Simulation summary

At the HSE06+SOC level, holes in BaYAuSe3 (Cmcm) shows a Seebeck coefficient at 600 K and a carrier concentration of 1e+18 cm⁻³ of 530 μV/K, a Seebeck coefficient at 600 K and a carrier concentration of 1e+19 cm⁻³ of 335 μV/K, a Seebeck coefficient at 600 K and a carrier concentration of 1e+20 cm⁻³ of 170 μV/K and a Seebeck coefficient at 600 K and a carrier concentration of 1e+21 cm⁻³ of 68 μV/K.